Ba₂GdInSe₅ (space group Cmc2₁) by B3LYP => unit cell volume (36 atoms) 1169 Å³
MgBeGe2P4 (space group I-4) by r2SCAN meta-GGA => volume of the unit cell 315.1 Å³, number of atoms in the cell 16